formula  space group  case  method  density of states within about 0.4 eV of the Fermi energy [states/eV per atom]
CaAgCu4  F-43m  neutral missing Cu atom, calculated in a cell of 24 atoms  r²SCAN+SOC  0.361
SrCu2O3  P2/m  -  r2SCAN  0.300